According to HSE, In2O in P63mc has a cell volume (6 atoms) of 122.3 Å³. According to GGA-PBEsol, cubic rhenium iron rhodium germanide ReFeRhGe in No. 216 has a cell volume of 214.3 Å³ and a number of formula units Z of 4. According to r2SCAN+U+rVV10, orthorhombic rubidium ferrite in No. 46 has a cell volume of 267.8 Å³ and a number of atoms in the cell of 16. According to GGA-PBEsol, tetragonal SbGa2AlN4 in No. 111 has a cell volume (Z = 1) of 102.2 Å³. At the r2SCAN+rVV10 level, rhombohedral barium platinum telluride Ba4PtTe in No. 166 shows a cell volume (hexagonal axes) of 878.2 Å³, a number of atoms in the cell of 18 and a volume per atom of 48.79 Å³. At the MS-B86bl level, rhombohedral strontium stannate in No. 167 shows a cell volume (hexagonal axes) of 410.8 Å³ and a number of formula units Z of 6. According to r²SCAN, orthorhombic rubidium lithium zinc telluride RbLiZn2Te3 in No. 40 has a cell volume of 898.8 Å³ and a number of atoms in the cell of 28. According to AM05, cubic intermetallic PdAuSn in No. 216 has a cell volume of 244.8 Å³, a number of atoms in the cell of 12 and a volume per atom of 20.40 Å³. At the r²SCAN level, CsLiWO4 in F-43m shows a cell volume of 601.4 Å³ and a number of atoms in the cell of 28. At the GGA-PBE level, PtAg in Pm-3m shows a cell volume of 33.29 Å³ and a number of atoms in the cell of 2. At the r²SCAN level, Tl2SnCl6 in Fm-3m shows a cell volume of 1007 Å³, a number of formula units Z of 4 and a volume per atom of 27.97 Å³. At the r²SCAN level, Nb8PdGe2Sb4 in I-42m shows a cell volume of 558.3 Å³, a number of formula units Z of 2 and a volume per atom of 18.61 Å³. According to r2SCAN+rVV10, tetragonal Al2La8Ba2Sb2O3 in No. 123 has a cell volume (Z = 2) of 953.7 Å³. According to MEAM (force field), orthorhombic intermetallic MnFeNi2 in No. 47 (remark: not the ground state) has a cell volume of 46.40 Å³ and a number of atoms in the cell of 4. According to HSE, MnP-type palladium monogermanide in No. 62 has a cell volume of 128.0 Å³, a number of atoms in the cell of 8 and a volume per atom of 16.00 Å³. According to GGA-PBEsol, orthorhombic intermetallic RhPd3 in No. 47 has a cell volume (4 atoms) of 57.17 Å³.